Calculated properties

Task: estimate the r²SCAN+rVV10 result for CsP2 in P21/m.
Answer: ratio of the highest to the middle plasma frequency 8.3

Q: What does r²SCAN+rVV10 give for AuZrTe5 in Cmcm?
A: The ratio of the highest to the middle plasma frequency is 1.9.